Simulation summary

## AgBaSF [P4/nmm]
r2SCAN meta-GGA results
shear modulus: 27 GPa
Young's modulus: 69 GPa